DFT results

monoclinic TlPmSiS<sub>4</sub> in P2<sub>1</sub>/m / r2SCAN+rVV10 / V<sub>zz</sub>(Tl): 6.29 ×10²¹ V/m² / Tl quadrupolar asymmetry parameter η<sub>Q</sub>: 0.41 / V<sub>zz</sub>(Si): -1.15 ×10²¹ V/m² / Si quadrupolar asymmetry parameter η<sub>Q</sub>: 0.16
rhombohedral LiSmTe<sub>2</sub> in R-3m / r2SCAN (remark: doubtful: the cell isn't fully relaxed) / average volume per atom: 30.4 Å³ per atom
orthorhombic Zr<sub>3</sub>Co<sub>2</sub>Rh in Cmmm / r2SCAN + spin-orbit coupling / Co orbital magnetic moment (spin quantization axis along c): 0.053 μB / m<sub>orb</sub>(Co) for M ∥ b: 0.052 μB
monoclinic Sr<sub>2</sub>LuCrO<sub>6</sub> in C2/m / r2SCAN+U / modulus of the lutetium nuclear quadrupole coupling e²Qq/h: 526 MHz / highest ν<sub>NQR</sub>(Lu): 105 MHz / V<sub>zz</sub>(Cr): 6.79 ×10²¹ V/m² / Cr quadrupolar asymmetry parameter η<sub>Q</sub>: 0.57 / modulus of the chromium nuclear quadrupole coupling e²Qq/h: 24.6 MHz / highest ν<sub>NQR</sub>(Cr): 13.0 MHz
orthorhombic Sc<sub>2</sub>Ge<sub>5</sub> in Pmmn / r2SCAN / ρλ figure of merit along the worst transport axis: 42.8 ×10⁻¹⁶ Ω m²
orthorhombic ordered Cd<sub>0.5</sub>Zn<sub>0.5</sub>O in Pna2<sub>1</sub> / r2SCAN (remark: signs depend on the cell's orientation) / d15 coefficient: -21.5 pC/N / d24 coefficient: -18.7 pC/N / d31 coefficient: -9.4 pC/N / d32 coefficient: -12.9 pC/N / d33 coefficient: 23.8 pC/N
Sr2FeSbO6 in C2/m / r2SCAN+U (remark: without LO-TO splitting) / ω<sub>max</sub>(Γ): 763 1/cm
Ni6Zn5Al in P2/m / r2SCAN / average volume per atom: 11.6 Å³ per atom
rhombohedral Y<sub>2</sub>(CN<sub>2</sub>)<sub>3</sub> in R-3c, substitutional oxygen impurity at the nitrogen site (O<sub>N</sub>) / r2SCAN with HSE06 band edges / zero-phonon line for hole capture in charge state -1: 2.98 eV / classical barrier height E<sub>b</sub> for nonradiative h⁺ capture at q = -1: 0.04 eV
tetragonal Mg<sub>6</sub>NiCoO<sub>8</sub> in P4/mmm / r2SCAN+U shifted to the HSE06 gap / refractive index perpendicular to the c axis at 589 nm: 1.84 / index of refraction along c at a wavelength of 589 nm: 1.85
tetragonal Cu<sub>3</sub>SiSe<sub>4</sub> in I-42m / r2SCAN / formation energy from the elements: -0.36 eV atom⁻¹
V2Co in P-3m1 / PBEsol / formation energy from the elements: -0.11 eV atom⁻¹
B17N15 in R3m / HSE06 / theoretical E<sub>g</sub>^dir: 2.47 eV / calculated density: 1.83 g/cm^3 / ΔE vs. competing phases: 141 meV atom⁻¹
Y3Co7Zn2 in R-3m / r2SCAN / magnetization: 0.57 T / P(E<sub>F</sub>): -39 %
MgZn2GaN3 in P63mc / r2SCAN / bulk modulus B: 151 GPa
Mg2HgZnS4 in R3m / PBEsol (remark: doubtful) / static dielectric constant: 9.9
tetragonal WSi<sub>2</sub> in I4/mmm, dilute In impurity / r2SCAN (remark: it replaces Si) / dissolution enthalpy under solute-saturated conditions: 1.94 eV / volume difference relative to the pure host: 9.0 Å³ per solute atom
P-6m2 tantalum nitride (10-10) contact to P-43m copper tantalum telluride (100) / r2SCAN+rVV10 with HSE06 band edges (remark: this method failed a lab check: a barrier's change between two metals on one substrate) / electron injection barrier: 1.39 eV / hole injection barrier: 0.24 eV
SrGe2Te3 in P-3m1 / r2SCAN / minimum optical phonon frequency ω<sub>min</sub> at the Γ point (imaginary modes negative): -64.65 1/cm
rhombohedral KB<sub>2</sub>SbO<sub>6</sub> in R-3 / SevenNet-0 (machine-learned potential) / bulk modulus B: 51 GPa
NiInTe2 in I-42d / r2SCAN+rVV10 / Ni 3d electron count per atom (filled states): 8.9 / Ni 3d-band center vs. E<sub>F</sub> (occupied states): -1.55 eV / In 5s electron count per atom (filled states): 1.2 / In 5s-band center vs. E<sub>F</sub> (occupied states): -5.97 eV / In 5p electron count per atom (filled states): 1.7 / Te 5s electron count per atom (filled states): 1.7
Pnnm platinum digermanide (110)/F-43m boron arsenide (110) junction / r2SCAN+rVV10 / closest atomic contact across the interface: 2.07 angstrom / interfacial dipole shift: -0.705 eV
rhombohedral Cs<sub>4</sub>CaMg<sub>3</sub>F<sub>12</sub> in R-3m / GW (G₀W₀@r2SCAN) / theoretical energy band gap: 11.58 eV
trigonal Na<sub>6</sub>Po<sub>2</sub>O in P-3m1 / r2SCAN / average volume per atom: 24.7 Å³ per atom